DFT results

According to DFT-r2SCAN, NaLiIrF6 [P-31c, trigonal] has an electric field gradient (EFG) Vzz at sodium nuclei of -0.33 ×10²¹ V/m², a quadrupole asymmetry parameter for sodium of 0.00, a Na NQCC (absolute value) of 0.828 MHz, a position of the highest-frequency peak in the sodium NQR spectrum of 0.414 MHz, an electric field gradient (EFG) Vzz at lithium nuclei of -0.011 ×10²¹ V/m² and a quadrupole asymmetry parameter for lithium of 0.00.

At the r2SCAN+U level, SrMo3(BO3)4 [P1, triclinic] shows an electric field gradient (EFG) Vzz at strontium nuclei of -5.57 ×10²¹ V/m², a quadrupole asymmetry parameter for strontium of 0.71, a Sr NQCC (absolute value) of 41.1 MHz and a position of the highest-frequency peak in the strontium NQR spectrum of 6.56 MHz.

According to DFT-r2SCAN, Zr2PS [R3m, rhombohedral] has an electric field gradient (EFG) Vzz at phosphorus nuclei of 0.23 ×10²¹ V/m², a quadrupole asymmetry parameter for phosphorus of 0.00, an electric field gradient (EFG) Vzz at sulfur nuclei of 0.76 ×10²¹ V/m², a quadrupole asymmetry parameter for sulfur of 0.00, a S NQCC (absolute value) of 1.28 MHz and a position of the highest-frequency peak in the sulfur NQR spectrum of 0.641 MHz.

According to DFT-r2SCAN, Tl2GeTe3O12 [R-3m, rhombohedral] has an electric field gradient (EFG) Vzz at tellurium nuclei of -15.9 ×10²¹ V/m² and a quadrupole asymmetry parameter for tellurium of 0.22.

According to DFT-r2SCAN, MnFe [Imma, orthorhombic] has an electric field gradient (EFG) Vzz at manganese nuclei of 1.02 ×10²¹ V/m², a quadrupole asymmetry parameter for manganese of 0.11, a Mn NQCC (absolute value) of 8.14 MHz, a position of the highest-frequency peak in the manganese NQR spectrum of 2.43 MHz, an electric field gradient (EFG) Vzz at iron nuclei of -1.53 ×10²¹ V/m² and a quadrupole asymmetry parameter for iron of 0.53.

At the r2SCAN+rVV10 level, C28H24N8O10Zn [P-1] shows an electric field gradient (EFG) Vzz at zinc nuclei of -2.98 ×10²¹ V/m², a quadrupole asymmetry parameter for zinc of 0.41, a Zn NQCC (absolute value) of 8.78 MHz and a position of the highest-frequency peak in the zinc NQR spectrum of 2.55 MHz.

According to r2SCAN+rVV10, RbAgBaI4 [P21/m, monoclinic] has an electric field gradient (EFG) Vzz at barium nuclei of 6.40 ×10²¹ V/m², a quadrupole asymmetry parameter for barium of 0.83, a Ba NQCC (absolute value) of 36.5 MHz and a position of the highest-frequency peak in the barium NQR spectrum of 20.3 MHz.

According to DFT-r2SCAN, germanium(IV) oxide [I-4m2, tetragonal] has an electric field gradient (EFG) Vzz at germanium nuclei of 1.46 ×10²¹ V/m², a quadrupole asymmetry parameter for germanium of 0.11, a Ge NQCC (absolute value) of 6.91 MHz and a position of the highest-frequency peak in the germanium NQR spectrum of 1.15 MHz.

According to r2SCAN+rVV10, AgSn2SbSe4 [P2/m, monoclinic] has an electric field gradient (EFG) Vzz at silver nuclei of 0.53 ×10²¹ V/m², a quadrupole asymmetry parameter for silver of 0.04, an electric field gradient (EFG) Vzz at antimony nuclei of -2.84 ×10²¹ V/m², a quadrupole asymmetry parameter for antimony of 0.67, a Sb NQCC (absolute value) of 37.2 MHz and a position of the highest-frequency peak in the antimony NQR spectrum of 10.4 MHz.

According to DFT-r2SCAN, RbZn2AsH2 [Cmcm] has an electric field gradient (EFG) Vzz at hydrogen nuclei of -0.49 ×10²¹ V/m², a quadrupole asymmetry parameter for hydrogen of 0.32, a H NQCC (absolute value) of 0.034 MHz and a position of the highest-frequency peak in the hydrogen NQR spectrum of 0.028 MHz.

At the r2SCAN+U level, LaCr4Am3O12 [Pm, monoclinic] shows an electric field gradient (EFG) Vzz at lanthanum nuclei of 15.0 ×10²¹ V/m², a quadrupole asymmetry parameter for lanthanum of 0.41, a La NQCC (absolute value) of 74.9 MHz and a position of the highest-frequency peak in the lanthanum NQR spectrum of 15.8 MHz.

According to DFT-r2SCAN, Sc4Ag2GaAl [R-3m] has an electric field gradient (EFG) Vzz at silver nuclei of 0.63 ×10²¹ V/m², a quadrupole asymmetry parameter for silver of 0.00, an electric field gradient (EFG) Vzz at gallium nuclei of 0.22 ×10²¹ V/m², a quadrupole asymmetry parameter for gallium of 0.00, a Ga NQCC (absolute value) of 0.899 MHz and a position of the highest-frequency peak in the gallium NQR spectrum of 0.450 MHz.

According to DFT-r2SCAN, ordered Hf1.5Zr0.5Au [P4mm, tetragonal] has an electric field gradient (EFG) Vzz at zirconium nuclei of -0.41 ×10²¹ V/m², a quadrupole asymmetry parameter for zirconium of 0.00, a Zr NQCC (absolute value) of 1.73 MHz and a position of the highest-frequency peak in the zirconium NQR spectrum of 0.520 MHz.

At the r2SCAN+U level, Sr2CoScO5 [P21, monoclinic] shows an electric field gradient (EFG) Vzz at cobalt nuclei of 11.8 ×10²¹ V/m², a quadrupole asymmetry parameter for cobalt of 0.98, a Co NQCC (absolute value) of 120 MHz, a position of the highest-frequency peak in the cobalt NQR spectrum of 23.1 MHz, an electric field gradient (EFG) Vzz at scandium nuclei of 3.23 ×10²¹ V/m² and a quadrupole asymmetry parameter for scandium of 0.19.

According to r2SCAN+rVV10, BaSn3As3 [R-3, rhombohedral] has an electric field gradient (EFG) Vzz at arsenic nuclei of -5.68 ×10²¹ V/m², a quadrupole asymmetry parameter for arsenic of 0.72, an As NQCC (absolute value) of 42.7 MHz and a position of the highest-frequency peak in the arsenic NQR spectrum of 23.1 MHz.

At the r2SCAN+rVV10 level, SiBr2F10 [P21/c, monoclinic] shows an electric field gradient (EFG) Vzz at silicon nuclei of -4.32 ×10²¹ V/m², a quadrupole asymmetry parameter for silicon of 0.07, an electric field gradient (EFG) Vzz at bromine nuclei of -158 ×10²¹ V/m², a quadrupole asymmetry parameter for bromine of 0.14, a Br NQCC (absolute value) of 1180 MHz and a position of the highest-frequency peak in the bromine NQR spectrum of 592 MHz.

According to r2SCAN+rVV10, LiIn3Cl4 [Pmn21, orthorhombic] has an electric field gradient (EFG) Vzz at lithium nuclei of 0.067 ×10²¹ V/m², a quadrupole asymmetry parameter for lithium of 0.01, a Li NQCC (absolute value) of 0.065 MHz and a position of the highest-frequency peak in the lithium NQR spectrum of 0.032 MHz.

According to DFT-r2SCAN, Hf4AlSnN2 [P-6m2, hexagonal] has an electric field gradient (EFG) Vzz at nitrogen nuclei of -0.23 ×10²¹ V/m², a quadrupole asymmetry parameter for nitrogen of 0.00, a N NQCC (absolute value) of 0.114 MHz and a position of the highest-frequency peak in the nitrogen NQR spectrum of 0.086 MHz.

According to r2SCAN+U, Li2V6O13 [C2/m, monoclinic] has an electric field gradient (EFG) Vzz at lithium nuclei of -0.14 ×10²¹ V/m², a quadrupole asymmetry parameter for lithium of 0.97, a Li NQCC (absolute value) of 0.134 MHz and a position of the highest-frequency peak in the lithium NQR spectrum of 0.077 MHz.

According to r2SCAN+U, LiMnTiF6 [P321, trigonal] has an electric field gradient (EFG) Vzz at manganese nuclei of -1.71 ×10²¹ V/m², a quadrupole asymmetry parameter for manganese of 0.87, a Mn NQCC (absolute value) of 13.7 MHz, a position of the highest-frequency peak in the manganese NQR spectrum of 3.70 MHz, an electric field gradient (EFG) Vzz at titanium nuclei of 8.40 ×10²¹ V/m² and a quadrupole asymmetry parameter for titanium of 0.09.

According to DFT-r2SCAN, CaRuIrGa2 [P4/nmm, tetragonal] has an electric field gradient (EFG) Vzz at calcium nuclei of 1.02 ×10²¹ V/m², a quadrupole asymmetry parameter for calcium of 0.00, a Ca NQCC (absolute value) of 1.00 MHz, a position of the highest-frequency peak in the calcium NQR spectrum of 0.215 MHz and a quadrupole asymmetry parameter for ruthenium of 0.00.

According to DFT-r2SCAN, BaAu [Pnma] has an electric field gradient (EFG) Vzz at barium nuclei of 5.78 ×10²¹ V/m², a quadrupole asymmetry parameter for barium of 0.92, a Ba NQCC (absolute value) of 33.0 MHz and a position of the highest-frequency peak in the barium NQR spectrum of 18.7 MHz.

At the DFT-r2SCAN level, BaMg2ZnGa [I4mm, tetragonal] shows an electric field gradient (EFG) Vzz at gallium nuclei of 2.84 ×10²¹ V/m², a quadrupole asymmetry parameter for gallium of 0.00, a Ga NQCC (absolute value) of 11.7 MHz and a position of the highest-frequency peak in the gallium NQR spectrum of 5.86 MHz.

At the DFT-r2SCAN level, Sc2Rh5AuB2 [P4/mbm, tetragonal] shows an electric field gradient (EFG) Vzz at scandium nuclei of -1.58 ×10²¹ V/m², a quadrupole asymmetry parameter for scandium of 0.43, a Sc NQCC (absolute value) of 8.42 MHz, a position of the highest-frequency peak in the scandium NQR spectrum of 1.77 MHz, an electric field gradient (EFG) Vzz at boron nuclei of 0.56 ×10²¹ V/m² and a quadrupole asymmetry parameter for boron of 0.74.

At the DFT-r2SCAN level, Ti3SnN2 [P63/mmc, hexagonal] shows an electric field gradient (EFG) Vzz at tin nuclei of -26.9 ×10²¹ V/m², a quadrupole asymmetry parameter for tin of 0.00, an electric field gradient (EFG) Vzz at nitrogen nuclei of -0.17 ×10²¹ V/m², a quadrupole asymmetry parameter for nitrogen of 0.00, a N NQCC (absolute value) of 0.083 MHz and a position of the highest-frequency peak in the nitrogen NQR spectrum of 0.062 MHz.

According to DFT-r2SCAN, LaScAg [P4/nmm, tetragonal] has an electric field gradient (EFG) Vzz at lanthanum nuclei of 0.37 ×10²¹ V/m², a quadrupole asymmetry parameter for lanthanum of 0.00, a La NQCC (absolute value) of 1.86 MHz, a position of the highest-frequency peak in the lanthanum NQR spectrum of 0.398 MHz, an electric field gradient (EFG) Vzz at scandium nuclei of 1.26 ×10²¹ V/m² and a quadrupole asymmetry parameter for scandium of 0.00.

At the DFT-r2SCAN level, HfTaCo2 [Cmcm, orthorhombic] shows an electric field gradient (EFG) Vzz at hafnium nuclei of -4.86 ×10²¹ V/m², a quadrupole asymmetry parameter for hafnium of 0.47, a Hf NQCC (absolute value) of 396 MHz, a position of the highest-frequency peak in the hafnium NQR spectrum of 82.9 MHz, an electric field gradient (EFG) Vzz at tantalum nuclei of 4.26 ×10²¹ V/m² and a quadrupole asymmetry parameter for tantalum of 0.65.

According to DFT-r2SCAN, Zr2ZnGa [P4/mmm, tetragonal] has an electric field gradient (EFG) Vzz at zirconium nuclei of 3.38 ×10²¹ V/m², a quadrupole asymmetry parameter for zirconium of 0.47, a Zr NQCC (absolute value) of 14.4 MHz, a position of the highest-frequency peak in the zirconium NQR spectrum of 4.14 MHz, an electric field gradient (EFG) Vzz at zinc nuclei of -4.44 ×10²¹ V/m² and a quadrupole asymmetry parameter for zinc of 0.00.

According to DFT-r2SCAN, LaScPt2Sn2 [P-3m1, trigonal] has an electric field gradient (EFG) Vzz at lanthanum nuclei of -3.46 ×10²¹ V/m², a quadrupole asymmetry parameter for lanthanum of 0.00, a La NQCC (absolute value) of 17.2 MHz, a position of the highest-frequency peak in the lanthanum NQR spectrum of 3.69 MHz, an electric field gradient (EFG) Vzz at scandium nuclei of 2.15 ×10²¹ V/m² and a quadrupole asymmetry parameter for scandium of 0.00.

At the DFT-r2SCAN level, Cs2TlSbF6 [R3, rhombohedral] shows an electric field gradient (EFG) Vzz at thallium nuclei of -10.5 ×10²¹ V/m², a quadrupole asymmetry parameter for thallium of 0.00, an electric field gradient (EFG) Vzz at antimony nuclei of -26.8 ×10²¹ V/m², a quadrupole asymmetry parameter for antimony of 0.00, a Sb NQCC (absolute value) of 352 MHz and a position of the highest-frequency peak in the antimony NQR spectrum of 105 MHz.

At the r2SCAN+U level, LaCu3Pd4O12 [Im-3, cubic] shows an electric field gradient (EFG) Vzz at lanthanum nuclei of 0.00 ×10²¹ V/m², an electric field gradient (EFG) Vzz at copper nuclei of -8.05 ×10²¹ V/m², a quadrupole asymmetry parameter for copper of 0.30, a Cu NQCC (absolute value) of 42.8 MHz, a position of the highest-frequency peak in the copper NQR spectrum of 21.7 MHz and an electric field gradient (EFG) Vzz at oxygen nuclei of -13.9 ×10²¹ V/m².

At the DFT-r2SCAN level, Sc3Rh3Ge2As [P-62m, hexagonal] shows an electric field gradient (EFG) Vzz at germanium nuclei of -4.61 ×10²¹ V/m², a quadrupole asymmetry parameter for germanium of 0.00, a Ge NQCC (absolute value) of 21.8 MHz, a position of the highest-frequency peak in the germanium NQR spectrum of 3.64 MHz, an electric field gradient (EFG) Vzz at arsenic nuclei of -2.82 ×10²¹ V/m² and a quadrupole asymmetry parameter for arsenic of 0.00.